First-principles data

Pt₂AgGa₂ [P3̄m1] by PBEsol -> unit cell volume (5 atoms) 84.43 Å³, volume per atom 16.89 Å³
CdBrF [Pmmn] by r2SCAN+rVV10 -> unit cell volume (6 atoms) 136.0 Å³, volume per atom 22.67 Å³
In₃AlP₃As [Amm2] by PBEsol -> unit cell volume (16 atoms) 394.6 Å³
InGaAsSb [R3m] by PET-MAD-S 1.6 (machine-learned potential) -> unit cell volume (hexagonal axes, 12 atoms) 343.6 Å³, volume per atom 28.63 Å³
Sn₃PbGe₄Si₄ [P1] by r²SCAN -> unit cell volume (Z = 1) 309.7 Å³
Ba₂HfO₄ [I4/mmm] by CHGNet 0.3.0 (machine-learned potential) -> unit cell volume (Z = 2) 240.2 Å³
Hf₆MnZn₅ [Immm] by SevenNet-l3i5 (machine-learned potential) -> unit cell volume 423.9 Å³, number of formula units Z 2
InGaSb₂O₈ [P1̄] by HSE06 -> unit cell volume (12 atoms) 137.7 Å³, volume per atom 11.48 Å³
V₅Ge₃B [P6₃/mcm] by r²SCAN -> unit cell volume 229.0 Å³, number of formula units Z 2
BaCa₃Mg₈ [R3m] by r²SCAN -> unit cell volume (hexagonal axes, 36 atoms) 1071 Å³, volume per atom 29.74 Å³
LaAcO₂(O₂) [C2/m] by r2SCAN+rVV10 -> unit cell volume 388.8 Å³, number of atoms in the cell 24
CdSbSe₂Cl [C2/m] by r2SCAN+rVV10 -> unit cell volume 523.6 Å³, number of formula units Z 4, volume per atom 26.18 Å³
Cd₄SSe₂Te [Amm2] by BEEF-vdW -> unit cell volume 498.3 Å³, number of atoms in the cell 16
Sr₂Ta₂O₅(SO₄)₂ [Cmce] by r²SCAN -> unit cell volume 1111 Å³, number of formula units Z 4, volume per atom 14.62 Å³
Dy₂PtAu₃In₂ [R3m] by PBE -> unit cell volume (hexagonal axes, Z = 3) 505.2 Å³
Mg₃CdTe₄ [P4̄3m] by vdW-DF3-opt2 -> unit cell volume (8 atoms) 272.9 Å³
Sr2Ir4SnSb3 [P-4m2] by r²SCAN -> unit cell volume (10 atoms) 219.3 Å³
CaCuBi [P6₃/mmc] by r²SCAN -> unit cell volume (6 atoms) 149.0 Å³
Rb₃As₅O₉ [P31m] by PBE -> unit cell volume (Z = 1) 381.8 Å³, volume per atom 22.46 Å³
Sc₃Ni₃Ga [Cmcm] by r²SCAN -> unit cell volume (Z = 4) 448.6 Å³, volume per atom 16.02 Å³
TlMn₂InBr₈ [C2/m] by r2SCAN+U+rVV10 -> unit cell volume (Z = 2) 761.8 Å³
CsTl₂NbTe₄ [I4̄2m] by AM05 -> unit cell volume (16 atoms) 637.8 Å³
YLi5F8 [I-4m2] by HSE06 -> unit cell volume (28 atoms) 281.7 Å³
PbNb2O6 [Amm2] by r2SCAN+rVV10 -> unit cell volume 251.8 Å³, number of atoms in the cell 18, volume per atom 13.99 Å³
Ca₂BiTaO₆ [P4/mmm] by PBE -> unit cell volume 152.5 Å³, number of formula units Z 1
Mg₃NF₃ [Pm3̄m] by r2SCAN+rVV10 -> unit cell volume 73.78 Å³, number of atoms in the cell 7, volume per atom 10.54 Å³
ε-FeSi by CHGNet 0.3.0 (machine-learned potential) -> unit cell volume (8 atoms) 87.52 Å³, volume per atom 10.94 Å³
BaInSiH [R3m] by r2SCAN+rVV10 -> unit cell volume (hexagonal axes) 1430 Å³, number of atoms in the cell 60
C₁₀H₈Cu₂N₈ [P2₁/c] by r2SCAN+rVV10 -> unit cell volume (56 atoms) 562.2 Å³
zinc-blende BAs by GFN1-xTB (tight binding) -> unit cell volume 104.4 Å³, number of atoms in the cell 8
NaC₆O₂Br₄ [P2₁/c] by r2SCAN+rVV10 -> unit cell volume 454.5 Å³, number of atoms in the cell 26
Ru [Im-3m] by r²SCAN -> unit cell volume (2 atoms) 27.97 Å³